Calculated properties

crystal	space group	theory	result
Pd2InGa5	Immm	DFT-r2SCAN	NN Pd–Ga separation 2.51 angstrom; NN Pd–In separation 2.79 angstrom
TiNi6Al5	Immm	DFT-r2SCAN	NN Ni–Al separation 2.49 angstrom; NN Ti–Ni separation 2.49 angstrom
Y2ScAlS6	R3	DFT-r2SCAN	NN Al–S separation 2.41 angstrom; NN Sc–S separation 2.54 angstrom; NN Y–S separation 2.69 angstrom
Y3AgGa2	P-3m1	DFT-r2SCAN	NN Y–Ga separation 3.04 angstrom; NN Y–Ag separation 3.06 angstrom
Sc4Cu2ZnGa	R-3m	DFT-r2SCAN	NN Sc–Cu separation 2.80 angstrom; NN Sc–Zn separation 2.84 angstrom; NN Sc–Ga separation 2.85 angstrom
Y3CuAl4	Pmmn	DFT-r2SCAN	NN Cu–Al separation 2.51 angstrom; NN Y–Cu separation 2.75 angstrom
LaMgAg4Al2	R-3m	DFT-r2SCAN	NN Mg–Ag separation 2.65 angstrom; NN Ag–Al separation 2.68 angstrom; NN La–Ag separation 3.21 angstrom
C18H18N2O	P2_1	r²SCAN+rVV10	NN H–N separation 1.02 angstrom; NN C–H separation 1.08 angstrom; NN C–O separation 1.21 angstrom; closest C–C contact distance 1.33 angstrom; NN C–N separation 1.37 angstrom
NiRh2Pd	P4/mmm	DFT-r2SCAN	NN Ni–Rh separation 2.58 angstrom; closest Pd–Pd contact distance 2.67 angstrom
Zr2Pd2Sn	P4/mbm	DFT-r2SCAN	closest Pd–Pd contact distance 2.71 angstrom; NN Zr–Pd separation 2.74 angstrom; NN Pd–Sn separation 2.93 angstrom
C9H8O4S	P-1	r²SCAN+rVV10	NN H–O separation 1.01 angstrom; NN C–H separation 1.08 angstrom; NN C–O separation 1.23 angstrom; closest C–C contact distance 1.38 angstrom; NN C–S separation 1.76 angstrom
Li2PaNpO6	R-3	DFT-r2SCAN	NN Li–O separation 1.94 angstrom; NN Np–O separation 2.15 angstrom; NN Pa–O separation 2.19 angstrom
LaGa2Sb	P4/mmm	DFT-r2SCAN	NN Ga–Sb separation 3.23 angstrom; NN La–Ga separation 3.23 angstrom
Hf2V3Fe	P6_3/mmc	DFT-r2SCAN	NN V–Fe separation 2.52 angstrom; NN Hf–V separation 2.90 angstrom
Cs2ThCl6	P-3m1	r²SCAN+rVV10	NN Th–Cl separation 2.68 angstrom; NN Cs–Cl separation 3.62 angstrom
AgAu3Sn2	Cmcm	DFT-r2SCAN	NN Au–Sn separation 2.79 angstrom; NN Ag–Au separation 2.84 angstrom
Sr5Si2Bi	I4/mcm	DFT-r2SCAN	closest Si–Si contact distance 2.57 angstrom; NN Sr–Si separation 3.23 angstrom; NN Sr–Bi separation 3.55 angstrom
Sc2MgPd	P4/mmm	DFT-r2SCAN	NN Sc–Mg separation 2.95 angstrom; NN Sc–Pd separation 2.95 angstrom
thallium vanadium sulfide	I-43m	r²SCAN+rVV10	NN V–S separation 2.15 angstrom; NN Tl–S separation 3.06 angstrom
TaNbCo6	Pmm2	DFT-r2SCAN	closest Co–Co contact distance 2.40 angstrom; NN Nb–Co separation 2.54 angstrom; NN Ta–Co separation 2.54 angstrom
K2AgI3	Pnma	r²SCAN+rVV10	NN Ag–I separation 2.83 angstrom; NN K–I separation 3.45 angstrom
Cu3In2(PO4)4	P2_1/c	r²SCAN+U	NN P–O separation 1.51 angstrom; NN Cu–O separation 1.88 angstrom; NN In–O separation 2.08 angstrom
PtTi6N4	Cmcm	DFT-r2SCAN	NN Ti–N separation 2.01 angstrom; NN Pt–Ti separation 2.53 angstrom
Au3Ga2	Pnma	DFT-r2SCAN	NN Au–Ga separation 2.61 angstrom
LaRh3Ge2	P6/mmm	DFT-r2SCAN	NN Rh–Ge separation 2.49 angstrom; NN La–Ge separation 3.28 angstrom
Cs3AmO2Cl4	C2/c	r²SCAN+rVV10	NN Am–O separation 1.81 angstrom; NN Am–Cl separation 2.75 angstrom; NN Cs–O separation 3.03 angstrom
C22H18CdN8O8	P-1	r²SCAN+rVV10	NN Cd–N separation 2.34 angstrom
CaCu	P2_1/m	DFT-r2SCAN	closest Cu–Cu contact distance 2.44 angstrom; NN Ca–Cu separation 2.99 angstrom
Sm2NiGa9Ge2	P4/nmm	DFT-r2SCAN	NN Ni–Ga separation 2.46 angstrom; NN Ga–Ge separation 2.47 angstrom; closest Ga–Ga contact distance 2.50 angstrom; NN Sm–Ge separation 2.98 angstrom
NiIrZnGa	F-43m	DFT-r2SCAN	NN Ir–Zn separation 2.56 angstrom; NN Ni–Ga separation 2.56 angstrom; NN Ni–Zn separation 2.56 angstrom
Pd5Pt	Cmmm	DFT-r2SCAN	closest Pd–Pd contact distance 2.76 angstrom; NN Pd–Pt separation 2.76 angstrom
CaYMgGa	F-43m	DFT-r2SCAN	NN Ca–Ga separation 3.21 angstrom; NN Ca–Mg separation 3.21 angstrom; NN Y–Mg separation 3.21 angstrom